Computed values

OScTi (P4/nmm) was studied in HSE06, where its unit cell volume (6 atoms) equals 78.99 Å³.
Within PET-OMAD-S (machine-learned potential), Cl6CsNaTlY (F-43m) is found to have a unit cell volume (Z = 4) of 1178 Å³.
GaLa6Ni2 (Immm) was studied in r2SCAN, where its cell volume equals 1033 Å³, its number of atoms in the cell equals 36 and its volume per atom equals 28.69 Å³.
zinc-blende TiC (F-43m) was studied in PBEsol, where its unit cell volume (8 atoms) equals 102.8 Å³ and its volume per atom equals 12.85 Å³.
NiAgAl2 (R3m) was studied in MACE-MPA-0 (machine-learned potential), where its unit cell volume (hexagonal axes) equals 180.6 Å³, its number of formula units Z equals 3 and its volume per atom equals 15.05 Å³.
At2Ca (P-3m1) was studied in rVV10, where its unit-cell volume equals 129.3 Å³ and its number of atoms in the cell equals 3.
Co4CuTi3 (R-3m) was studied in r2SCAN, where its cell volume V (hexagonal axes) equals 300.0 Å³, its number of atoms in the cell equals 24 and its volume per atom equals 12.50 Å³.
Within PET-OMAD-S (machine-learned potential), HfN3Sc2 (Immm) is found to have a unit-cell volume of 133.9 Å³ and a number of formula units Z of 2.
Cl6Na2RbSb (R3) was studied in r2SCAN+rVV10, where its cell volume (hexagonal axes, 30 atoms) equals 845.4 Å³.
Within rev-vdW-DF2, 2H-MoTe2 (P63/mmc) is found to have a volume of the unit cell of 152.2 Å³ and a number of formula units Z of 2.
BaH3ISr (C2/m) was studied in r2SCAN, where its unit-cell volume (24 atoms) equals 523.6 Å³.
Within PBEsol, CoFe2Ni2Pd (C2/m) is found to have a unit-cell volume of 138.0 Å³ and a number of formula units Z of 2.
Within r2SCAN, Ga2PtRu (P4/mmm) is found to have a conventional cell volume of 56.12 Å³ and a number of atoms in the cell of 4.
GeMn3 (Pm-3m) was studied in PBE, where its unit cell volume equals 48.67 Å³ and its number of atoms in the cell equals 4.
ordered In0.5Al0.5Sb (R3m) was studied in PBEsol, where its unit-cell volume (hexagonal axes) equals 382.5 Å³ and its number of atoms in the cell equals 12.
NiO2 (P63mc) was studied in rVV10, where its unit cell volume equals 60.23 Å³ and its number of atoms in the cell equals 6.
Within r2SCAN, ordered TaW0.5Mo0.5N2 (Amm2) is found to have a conventional cell volume of 167.2 Å³ and a number of atoms in the cell of 16.
Within r2SCAN, IrGe (Pnma) is found to have a cell volume (8 atoms) of 125.0 Å³.
InScGaAlSe6 (R3) was studied in PBEsol, where its conventional cell volume (hexagonal axes) equals 680.0 Å³ and its number of atoms in the cell equals 30.
CrF6K2Mg (Pmc21) was studied in r2SCAN+U, where its unit cell volume equals 272.0 Å³ and its number of formula units Z equals 2.
Within r2SCAN+D3(BJ), ordered MoSe1.5Te0.5 (P-6m2) is found to have a volume of the conventional unit cell of 259.4 Å³ and a number of atoms in the cell of 12.
RuTaW6 (P4/mmm) was studied in PBEsol, where its cell volume equals 125.2 Å³ and its number of formula units Z equals 1.
CoFeMn2N4 (I-4) was studied in PBEsol, where its unit-cell volume (16 atoms) equals 147.8 Å³.
Hf3O16V4 (I-42d) was studied in r2SCAN+U, where its cell volume (92 atoms) equals 1142 Å³.